{"compound": "C4H2N4S4", "space_group": "C2/c", "system": "at 3 GPa", "method": "DD-RSH-CAM", "calculated band gap [eV]": 5.4}
{"compound": "KZnPdCl6", "space_group": "C2, #5", "method": "r2SCAN+rVV10", "net moment [μB per atom]": 0.0}
{"compound": "TiGeO4", "space_group": "I41/a", "method": "HSE06+BSE", "binding energy of the lowest direct exciton [eV]": 0.437, "energy of the lowest bright exciton [eV]": 3.850, "onset of strong absorption (10 per μm) [eV]": 3.702, "reflectance at 589 nm [%]": 18.67, "refractive index at 589 nm": 2.522}
{"compound": "MgVF5", "space_group": "P21/c, #14", "method": "HSE06", "calculated band gap [eV]": 3.7}
{"compound": "crystalline Cr3Be on amorphous ZrO2 with 2 O/nm² between them", "method": "r2SCAN with HSE06 band edges", "remark": "a learned potential made the glass; doubtful", "hole barrier [eV]": 3.794}
{"compound": "Pt9AuSn2", "space_group": "P4/mmm, #123", "method": "r²SCAN", "permittivity at 633 nm (ε1)": -10, "permittivity at 633 nm (ε2)": 35}
{"compound": "Sr2Pd2In", "space_group": "Fdd2, #43", "method": "r²SCAN", "permittivity at 633 nm (ε1)": -7.2, "permittivity at 633 nm (ε2)": 11}
{"compound": "WSi2/Si(001) Schottky contact, with C segregation", "method": "r2SCAN with HSE06 band edges", "remark": "this method failed its lab check", "electron barrier [eV]": 0.69, "hole barrier [eV]": 0.43}
{"compound": "Y2HfN3", "space_group": "P-3m1, #164", "method": "r²SCAN", "interband ε2 (0.5 eV)": 17, "interband ε2 (0.75 eV)": 3.6, "interband ε2 (1 eV)": 1.5, "interband ε2 (1.25 eV)": 0.79, "interband ε2 (1.5 eV)": 0.53, "interband ε2 (2 eV)": 0.35}
{"compound": "TbSF", "space_group": "P4/nmm, #129", "method": "r²SCAN", "electrons per atom (filled shells, Tb 5d)": 1.5, "band centre from the valence band top (filled shells, Tb 5d) [eV]": -3.95, "electrons per atom (filled shells, S 3p)": 4.7, "band centre from the valence band top (filled shells, S 3p) [eV]": -1.83, "electrons per atom (filled shells, F 2p)": 5.6, "band centre from the valence band top (filled shells, F 2p) [eV]": -5.91}
{"compound": "ZnIn3AsTe4", "space_group": "P1", "system": "on the lattice of ZnIn3AsSe4", "method": "PBEsol", "remark": "doubtful", "static permittivity": 15}
{"compound": "Ca2PtRhO6", "space_group": "C2/m, #12", "method": "r²SCAN", "energy above hull [meV/atom]": 0.0, "cohesive energy [eV/atom]": 5.09, "density [g/cm³]": 7.00, "formation energy with spin-orbit coupling [eV/atom]": -1.866}